Computed values

r2SCAN gives monoclinic Rb2Cs2Zn4As3P (Cm, #8) a conventional cell volume (24 atoms) of 695.1 Å³.
r²SCANh gives Tl2BaHgF6 (R-3) a conventional cell volume (hexagonal axes) of 616.5 Å³, a number of formula units Z of 3 and a volume per atom of 20.55 Å³.
PBEsol gives LaOs3Si2 (P6/mmm) a conventional cell volume of 99.83 Å³ and a number of atoms in the cell of 6.
PET-OMat-S (machine-learned potential) gives orthorhombic Li3Mg3Ag2 (Amm2, #38) a conventional cell volume of 297.8 Å³, a number of atoms in the cell of 16 and a volume per atom of 18.61 Å³.
r2SCAN gives orthorhombic PbLuInS4 (Pnma, #62) a conventional cell volume (28 atoms) of 643.4 Å³.
r²SCAN+D3(BJ) predicts that monoclinic TaMoS2Se2 (P2/m, #10) has a conventional cell volume of 240.1 Å³ and a number of formula units Z of 2.
PET-OMat-S (machine-learned potential) predicts that orthorhombic IrCo2Al (Immm, #71) has a conventional cell volume of 100.6 Å³ and a number of atoms in the cell of 8.
r2SCAN gives rhombohedral RaNiBr6 (R-3m, #166) a conventional cell volume (hexagonal axes) of 719.3 Å³, a number of atoms in the cell of 24 and a volume per atom of 29.97 Å³.
GFN1-xTB (tight binding) gives Ti3CN2 (C2/c) a conventional cell volume (24 atoms) of 226.2 Å³.
PBEsol gives orthorhombic CrRh3 (Pmmn, #59) a conventional cell volume of 103.4 Å³ and a number of atoms in the cell of 8.
PBEsol predicts that hexagonal PbTe (P63/mmc, #194) has a conventional cell volume (Z = 2) of 166.0 Å³.
r²SCAN+U+rVV10 predicts that tetragonal Mn2Ti2O5Br2 (I4/mmm, #139) has a conventional cell volume of 349.6 Å³ and a number of formula units Z of 2.